First-principles data

[optB88-vdW] monoclinic Hf₂ZrSe₃Te₃ (Cm), freestanding sheet, 1 layer: energy of cleavage = 0.38 J/m2
[PET-MAD-S 1.6+D3(BJ) (machine-learned potential)] orthorhombic tantalum nickel sulfide (Cmcm), freestanding sheet, 1 layer: energy of cleavage = 0.41 J/m2
[PBE+D3(BJ)] trigonal Ga₂SeS (P3m1), freestanding sheet, 3 layers: energy of cleavage = 0.31 J/m2
[r2SCAN+D4] hexagonal InGaSe₂ (P6₃mc), freestanding sheet, 2 layers: energy of cleavage = 0.22 J/m2
[PBE+D3(BJ)] 3R-molybdenum disulfide (R3m), freestanding sheet, 3 layers: energy of cleavage = 0.55 J/m2
[PBE+D3(BJ)] monoclinic ZrSnSe₄ (C2/m), freestanding sheet, 2 layers: energy of cleavage = 0.41 J/m2
[vdW-DF2] tetradymite-type Bi2Te2Se (R-3m), sheet, 3 layers: energy of cleavage = 0.25 J/m2
[LDA] monoclinic Mo₄S₅SeTe₂ (Cm), freestanding sheet, 1 layer: energy of cleavage = 0.29 J/m2
[PET-OMat-S+D3(BJ) (machine-learned potential)] rhombohedral thallium(I) oxide (R-3m), freestanding sheet, 3 layers: energy of cleavage = 0.40 J/m2
[PET-MAD-S 1.6+D3(BJ) (machine-learned potential)] 1T-SnSe2 (P-3m1), sheet, 3 layers: energy of cleavage = 0.31 J/m2
[PBE+D3(BJ)] rhombohedral WSSe (R3m), freestanding sheet, 1 layer: energy of cleavage = 0.59 J/m2
[r2SCAN+D3(BJ)] WMoO4 (Cm), sheet, 1 layer: energy of cleavage = 0.42 J/m2
[PBE+D3(BJ)] trigonal titanium disulfide (P-3m1), freestanding sheet, 2 layers: energy of cleavage = 0.56 J/m2
[LDA] rhombohedral nickel bromide (R-3m), freestanding sheet, 2 layers: energy of cleavage = 0.22 J/m2
[PET-MAD-S 1.6+D3(BJ) (machine-learned potential)] monoclinic In₂TeSe (Cm), freestanding sheet, 2 layers: energy of cleavage = 0.29 J/m2
[PBE+D3(BJ)] CdZnCl4 (C2/m), sheet, 1 layer: energy of cleavage = 0.20 J/m2
[PET-MAD-S 1.6+D3(BJ) (machine-learned potential)] rhombohedral Ga₂TeSe (R3m), freestanding sheet, 4 layers: energy of cleavage = 0.29 J/m2
[MACE-MPA-0+D3(BJ) (machine-learned potential)] rhombohedral bismuth selenide (R-3m), freestanding sheet, 2 layers: energy of cleavage = 0.37 J/m2
[PBE+D3(BJ)] rhombohedral tungsten disulfide, freestanding sheet, 1 layer: energy of cleavage = 0.55 J/m2
[PBE+D3(BJ)] β-GaSe (P63/mmc), sheet, 2 layers: energy of cleavage = 0.30 J/m2
[rev-vdW-DF2] monoclinic iron phosphorus trisulfide (C2/m), freestanding sheet, 1 layer: energy of cleavage = 0.32 J/m2
[rev-vdW-DF2] rhombohedral ScFeCl₆ (R3), freestanding sheet, 1 layer: energy of cleavage = 0.20 J/m2
[PBE+D3(BJ)] trigonal hafnium ditelluride (P-3m1), freestanding sheet, 4 layers: energy of cleavage = 0.55 J/m2
[LDA] trigonal PbZrBr₆ (P312), freestanding sheet, 3 layers: energy of cleavage = 0.14 J/m2